DFT results

formula & case & theory & calculated energy gap [eV] \\
\hline
AlB2-type ZrB2 & (11-20) biaxial strain, ε = -0.8% & PBEsol & 0.00 \\